First-principles data

formula; symmetry; system; theory; computed direct band gap [eV]
Au3KRb2Sb2; R-3m; external pressure of 2 GPa; DD-r²SCANH+SOC; 1.716
HgLi2SiS2Se2; Fmm2; -; TASK; 2.454